Calculated properties

compound & space group & functional & result \\
\hline
GeSeTe & P3m1, no. 156 & r²SCAN+rVV10 & unit cell volume 72.29 Å³; number of atoms in the cell 3 \\
CdSnSSe & P$\bar{6}$m2, no. 187 & rev-vdW-DF2 & unit cell volume 199.0 Å³; number of atoms in the cell 8 \\
Pb$_{2}$HfSe$_{4}$ & I4/mmm, no. 139 & r²SCAN & volume of the unit cell 404.6 Å³; number of atoms in the cell 14 \\
h-BN & - & GFN1-xTB (tight binding) & unit cell volume (Z = 2) 36.76 Å³; volume per atom 9.189 Å³ \\